| formula | symmetry | system | theory | remark | result |
|---|---|---|---|---|---|
| perovskite KMgF3 | Pm-3m | electrons | r2SCAN+SOC | - | highest power factor over relaxation time (300 K) 3.0 ×10¹⁰ W/(m K² s); highest power factor over relaxation time (600 K) 8.5 ×10¹⁰ W/(m K² s); highest power factor over relaxation time (900 K) 15 ×10¹⁰ W/(m K² s) |
| KAs4O6Br | P6/mmm | holes | r2SCAN+SOC | - | highest power factor over relaxation time (300 K) 16 ×10¹⁰ W/(m K² s); highest power factor over relaxation time (600 K) 31 ×10¹⁰ W/(m K² s); highest power factor over relaxation time (900 K) 36 ×10¹⁰ W/(m K² s) |
| Cu$_{2}$WTe$_{4}$ | No. 121 | p-type transport | HSE06+SOC | - | highest power factor over relaxation time (300 K) 6.4 ×10¹⁰ W/(m K² s); highest power factor over relaxation time (600 K) 17 ×10¹⁰ W/(m K² s); highest power factor over relaxation time (900 K) 31 ×10¹⁰ W/(m K² s) |
| ZrSe$_{3}$ (zirconium triselenide) | No. 63 | p-type transport | r2SCAN+SOC | The undoped crystal's own electrons and holes change the coefficient by 10 μV/K or more up to 10¹⁹ per cm³ at 600 K and up to 10²⁰ at 900 K, and the second set's often at heavier doping and lower temperature too. Those values, of which some even have their sign reversed, hang on the gap, and on giving electrons and holes the same relaxation time. r2SCAN usually makes a gap too narrow | highest power factor over relaxation time (300 K) 8.6 ×10¹⁰ W/(m K² s); highest power factor over relaxation time (600 K) 20 ×10¹⁰ W/(m K² s); highest power factor over relaxation time (900 K) 34 ×10¹⁰ W/(m K² s) |
| wurtzite-stannite Ag$_{2}$HgSnS$_{4}$ | - | p-type transport | r2SCAN+SOC | The undoped crystal's own electrons and holes change the coefficient by 10 μV/K or more up to 10¹⁹ per cm³ at 600 K and up to 10¹⁹ at 900 K, and the second set's often at heavier doping and lower temperature too. Those values, of which some even have their sign reversed, hang on the gap, and on giving electrons and holes the same relaxation time. r2SCAN usually makes a gap too narrow. HSE06 gives these bands a gap of 1.04 eV | highest power factor over relaxation time (with a coefficient of at least 100 microvolt per K, 300 K) 4.5 ×10¹⁰ W/(m K² s) |
| ScIrGe | Pnma | holes | r2SCAN+SOC | The undoped crystal's own electrons and holes change the coefficient by 10 μV/K or more up to 10²¹ per cm³ at 300 K, up to 10²¹ at 600 K and up to 10²¹ at 900 K, and the second set's often at heavier doping and lower temperature too. Those values, of which some even have their sign reversed, hang on the overlap, and on giving electrons and holes the same relaxation time. HSE06 gives these bands no gap | highest power factor over relaxation time (300 K) 0.29 ×10¹⁰ W/(m K² s); highest power factor over relaxation time (600 K) 0.74 ×10¹⁰ W/(m K² s); highest power factor over relaxation time (900 K) 0.80 ×10¹⁰ W/(m K² s) |
| AgInZrS4 | Imma | electrons | r2SCAN+SOC | The undoped crystal's own electrons and holes change the coefficient by 10 μV/K or more up to 10¹⁸ per cm³ at 900 K, and the second set's often at heavier doping and lower temperature too. Those values hang on the gap, and on giving electrons and holes the same relaxation time. r2SCAN usually makes a gap too narrow. HSE06 gives these bands a gap of 1.45 eV | highest power factor over relaxation time (300 K) 7.1 ×10¹⁰ W/(m K² s); highest power factor over relaxation time (600 K) 18 ×10¹⁰ W/(m K² s); highest power factor over relaxation time (900 K) 29 ×10¹⁰ W/(m K² s) |
| B2 cadmium oxide | - | n-type carriers | HSE06+SOC | - | highest power factor over relaxation time (300 K) 0.52 ×10¹⁰ W/(m K² s); highest power factor over relaxation time (600 K) 1.8 ×10¹⁰ W/(m K² s); highest power factor over relaxation time (900 K) 3.7 ×10¹⁰ W/(m K² s) |